At the HSE level, MgCd2Sn2Te5 [No. 166] shows a unit-cell volume (hexagonal axes, Z = 3) of 877.5 Å³.
At the GGA-PBEsol level, LiCo6B4 [P-6m2] (remark: doubtful) shows a volume of the conventional unit cell (11 atoms) of 92.68 Å³ and a volume per atom of 8.426 Å³.
According to rev-vdW-DF2, La12Cu5AlSi3S28 [No. 1] has a unit cell volume (49 atoms) of 1079 Å³.
At the GGA-PBEsol level, Hf2PdC [No. 63] shows a unit-cell volume (16 atoms) of 242.2 Å³.
According to r²SCAN, ZrNbO4 [C2/m] has a volume of the conventional unit cell of 284.2 Å³, a number of atoms in the cell of 24 and a volume per atom of 11.84 Å³.
At the MACE-MPA-0 (machine-learned potential) level, MnNiCo6 [P4/mmm] shows a conventional cell volume of 88.83 Å³ and a number of atoms in the cell of 8.
According to SevenNet-l3i5 (machine-learned potential), WHf3S4Se4 [No. 160] has a unit cell volume (hexagonal axes, 36 atoms) of 850.0 Å³.
At the GGA-PBEsol level, NbWB2 [No. 38] shows a unit-cell volume of 85.53 Å³ and a number of formula units Z of 2.
According to r²SCAN, Ba8As5H [No. 5] has a cell volume of 986.2 Å³, a number of atoms in the cell of 28 and a volume per atom of 35.22 Å³.
According to GFN1-xTB (tight binding), C2Ge5Si5 [No. 156] has a unit-cell volume of 232.1 Å³ and a number of formula units Z of 1.
At the rev-vdW-DF2 level, TlHg2AuO4 [P-1] shows a volume of the conventional unit cell of 137.8 Å³, a number of formula units Z of 1 and a volume per atom of 17.22 Å³.
According to r2SCAN+U, alpha-quartz SiO2 [P3221] has a cell volume V (Z = 3) of 113.8 Å³.
At the GGA-PBEsol level, Co2PdSi6 [No. 164] shows a cell volume of 121.3 Å³ and a number of formula units Z of 1.
At the r²SCAN level, K2Sr2W3O12 [No. 1] shows a cell volume V of 370.7 Å³ and a number of formula units Z of 1.
According to r2SCAN+rVV10, Mo3PN4 [No. 160] has a unit cell volume (hexagonal axes, Z = 30) of 2506 Å³.
At the GGA-PBEsol level, Cd2SSe [No. 166] shows a volume of the unit cell (hexagonal axes, 12 atoms) of 250.5 Å³ and a volume per atom of 20.87 Å³.